Simulation summary

[HSE06 hybrid DFT] CsKCd2Cl4Br2 (I4/mmm): unit cell volume (20 atoms) = 613.4 Å³
[r2SCAN+D4] rock-salt EuTe (Fm-3m): unit cell volume (Z = 4) = 278.7 Å³
[r2SCAN meta-GGA] CdMgRb2F6 (P4/mmm): unit cell volume = 154.0 Å³, number of formula units Z = 1
[r2SCAN meta-GGA] ZrSi2-type LuGe2: unit cell volume (Z = 4) = 241.0 Å³
[r2SCAN+rVV10] TiZrHfSe6 (P312): unit cell volume = 219.2 Å³, number of atoms in the cell = 9
[r2SCAN meta-GGA] CsRb(BF4)2 (R-3m): unit cell volume (hexagonal axes) = 602.3 Å³, number of formula units Z = 3
[r2SCAN+D3(BJ)] ThOHBr (R-3m): unit cell volume (hexagonal axes, 24 atoms) = 431.0 Å³
[r2SCAN meta-GGA] MnTeO3 (P2_1/c) (remark: not the ground state): unit cell volume (Z = 4) = 326.7 Å³
[HSE06+D3] Al2SeS2 (R3m): unit cell volume (hexagonal axes, Z = 3) = 295.9 Å³
[HSE06 hybrid DFT] Mo7Ta (Immm): unit cell volume (16 atoms) = 251.2 Å³
[r2SCAN meta-GGA] InAl2As3 (Cmc2_1): unit cell volume (24 atoms) = 588.9 Å³
[r2SCAN+D4] Nb2O2Br3Cl (P1): unit cell volume = 182.6 Å³, number of atoms in the cell = 8